Ba7 Hg1 O28 Sr6 (P-1, no. 2) by DFT-r2SCAN -> energy relative to the most stable decomposition products 48 meV atom⁻¹
ScSiB (P-6m2) by r²SCAN+rVV10 -> energy relative to the most stable decomposition products 34 meV atom⁻¹, total DOS at the Fermi energy 0.15 per eV per atom